Simulation summary

* monoclinic NpKF5 (#15): r²SCAN+U magnetic moment 0.00 μB per formula unit
* NaLa2OsO6 (P21/c): DFT-r2SCAN magnetic moment 0.00 μB per formula unit
* Fe2P (P-62m): DFT-r2SCAN magnetic moment 3.14 μB per formula unit
* KLiRhCl6 (P312): r²SCAN+rVV10 magnetic moment 1.00 μB per formula unit
* NiV3S6 (C2/m): DFT-r2SCAN magnetic moment 0.00 μB per formula unit
* orthorhombic CoFeV2P2 (#26): DFT-r2SCAN magnetic moment 0.00 μB per formula unit
* orthorhombic EuSi2O2N2 (#36): DFT-r2SCAN (remark: the magnetic order is undecided) magnetic moment 7.0 μB per formula unit
* hexagonal GaCuU (#194): DFT-r2SCAN (remark: other calculations of this phase find no net moment) magnetic moment 2.88 μB per formula unit
* hexagonal Zn5Ce (#191): r²SCAN+rVV10 (remark: the magnetic order is undecided) magnetic moment 1.07 μB per formula unit
* trigonal FeTaTe2 (#156): PBEsol+SOC (remark: another spin order may be lower) magnetic moment 0.76 μB per formula unit
* orthorhombic perovskite GaLaO3: DFT-r2SCAN magnetic moment 0.00 μB per formula unit
* monoclinic IrBr3Cl (#9): r²SCAN+rVV10 magnetic moment 0.00 μB per formula unit